{"compound": "CdI6Pb2", "space_group": "P-31m, trigonal", "system": "atomically thin sheet, 1 monolayer", "method": "r2SCAN+D3(BJ)", "cleavage energy E_cl [J m-2]": 0.17}
{"compound": "YNiGaGe2", "space_group": "Cmmm", "method": "DFT (r2SCAN)", "maximum ρλ over the transport axes [×10⁻¹⁶ Ω m²]": 34.1}
{"compound": "Cu2CdSnSe2S2", "space_group": "Fmm2", "method": "r2SCAN+SOC", "remark": "The undoped crystal's own electrons and holes change the coefficient by 10 μV/K or more up to 10¹⁸ per cm³ at 300 K, up to 10¹⁹ at 600 K and up to 10²⁰ at 900 K, and the second set's often at heavier doping and lower temperature too. Those values, of which some even have their sign reversed, hang on the gap, and on giving electrons and holes the same relaxation time. r2SCAN usually makes a gap too narrow. HSE06 gives these bands a gap of 0.82 eV", "σ_c/τ (undoped, 300 K) [×10¹⁸ per Ω m s]": 0.055, "σ_c/τ (undoped, 600 K) [×10¹⁸ per Ω m s]": 0.73, "σ_c/τ (undoped, 900 K) [×10¹⁸ per Ω m s]": 2.1}
{"compound": "Bi7Ir3O18", "space_group": "Cm, monoclinic", "method": "DFT (r2SCAN)", "cell volume per atom [Å^3/atom]": 13.9}
{"compound": "BaScSe2F", "space_group": "P4/mmm", "method": "DFT (r2SCAN)", "remark": "without LO-TO splitting", "highest-frequency Γ mode without LO–TO splitting [cm^-1]": 356}
{"compound": "Cl5Cs2Sc", "space_group": "P4/mmm, tetragonal", "method": "WC", "computed minimum vertical band gap [eV]": 3.473}
{"compound": "Ca2TiO4", "space_group": "Pnma", "system": "at 300 K", "method": "DFT (r2SCAN)", "lattice contribution to the thermal conductivity parallel to a [W/m-K]": 4.3, "κ_ph ∥ b [W/m-K]": 7.3, "lattice thermal conductivity along [001] [W/m-K]": 7.5}
{"compound": "Ca2ZrWO6", "space_group": "P21/c", "method": "r2SCAN+U", "average frequency weighted by the Ca partial VDOS [cm^-1]": 204, "average frequency weighted by the Zr partial VDOS [cm^-1]": 235, "average frequency weighted by the W partial VDOS [cm^-1]": 178, "average frequency weighted by the O partial VDOS [cm^-1]": 407}
{"compound": "Ca2O8PdV2", "space_group": "P-1, triclinic", "method": "hybrid DFT (HSE06)", "computed direct band gap [eV]": 3.42, "computed fundamental gap including spin–orbit effects [eV]": 3.38}
{"compound": "C5H6Br2N2", "space_group": "Cmce, orthorhombic", "method": "r2SCAN+rVV10", "electron DOS effective mass [m₀]": 6.9, "effective DOS N_c (T = 300 K) [cm^-3]": 4.6e+20, "energy offset of the second conduction band from the first [eV]": 0.00, "hole effective mass [m₀]": 3.0, "m*_DOS,h [m₀]": 5.6, "effective density of states for holes at T = 300 K [cm^-3]": 3.4e+20}
{"compound": "InPd3Sr2", "space_group": "P63/mmc, hexagonal", "method": "DFT (r2SCAN)", "maximum ρλ over the transport axes [×10⁻¹⁶ Ω m²]": 21.8}
{"compound": "Ir7Sc3Si4", "space_group": "C2/m, monoclinic", "method": "DFT (r2SCAN)", "Sc-3d N(E_F) per eV per Sc atom": 0.37, "Ir-5d N(E_F) per eV per Ir atom": 0.27, "Si-3p N(E_F) per eV per Si atom": 0.18}
{"compound": "I41md TaP(001) on P63/mmc Re(0001)", "method": "r2SCAN+rVV10", "minimum interfacial distance [angstrom]": 2.67}
{"compound": "Dy2S5Zr", "space_group": "Pnma, orthorhombic", "system": "(1 0 0) facet, half a layer of Zr2S2 termination above 2 S, from the bulk band edges", "method": "hybrid DFT (HSE06)", "remark": "4f levels left out", "valence band maximum below the vacuum level [eV]": 5.86}
{"compound": "ordered Al0.75In0.25O", "space_group": "Amm2, orthorhombic", "method": "MACE-MPA-0+D3(BJ) (machine-learned potential)", "remark": "doubtful: the cell is unstable against strain in DFT", "bulk elastic modulus [GPa]": 125}
{"compound": "Al2GaP3", "space_group": "Imm2, orthorhombic", "system": "at p = 2 GPa", "method": "vdW-DF3-opt2", "cell volume per atom [Å^3/atom]": 20.1}
{"compound": "O9ScSe3", "space_group": "Cc, monoclinic", "method": "hybrid DFT (HSE06)", "computed band gap [eV]": 0.00}
{"compound": "Cu5In7La", "space_group": "Imm2, orthorhombic", "method": "DFT (r2SCAN)", "maximum ρλ over the transport axes [×10⁻¹⁶ Ω m²]": 20.1}
{"compound": "N2O3Zr3", "space_group": "Cm, monoclinic", "system": "at a temperature of 600 K", "method": "DFT (r2SCAN)", "lattice thermal conductivity along the a axis within a single 100 nm grain [W/m-K]": 3.2, "intragranular κ_lat along the b axis (grain size 100 nm) [W/m-K]": 4.4, "c-axis κ_ph within one 100 nm crystallite [W/m-K]": 4.0}
{"compound": "Ge2Pt2Y", "space_group": "P4/nmm, tetragonal", "system": "at p = 6 GPa", "method": "HISS+SOC", "computed band gap [eV]": 0.00}
{"compound": "TlHoF6", "space_group": "R-3", "method": "hybrid DFT (HSE06)", "remark": "4f levels left out", "computed band gap [eV]": 6.10}
{"compound": "ordered K0.8Na0.2At", "space_group": "R-3m, rhombohedral", "method": "r2SCAN+rVV10", "enthalpy of formation [eV per atom]": -1.63}
{"compound": "Ir3MgSb3Ta2", "space_group": "Cc, monoclinic", "system": "Ge_Sb, 4a site at x = 0.25, y = 0.25, z = 0.26, growth conditions giving the lowest defect formation energy", "method": "r2SCAN with HSE06 band edges", "formation energy at the VBM for charge state 0 [eV]": 0.84, "formation energy at the VBM for charge state -1 [eV]": 0.89}
{"compound": "theta-Al2O3", "system": "Va_O–N_O center", "method": "hybrid DFT (HSE06)", "complex binding energy (energy cost of separating the pair) for (N_O-Va_O) (q = +3) from N_O (q = +1) + Va_O (q = +2) [eV]": -0.92, "complex binding energy (energy cost of separating the pair) for (N_O-Va_O) (q = +1) from N_O (q = -1) + Va_O (q = +2) [eV]": 1.56, "complex binding energy (energy cost of separating the pair) for (N_O-Va_O) (q = -1) from N_O (q = -1) + Va_O (q = 0) [eV]": 0.23}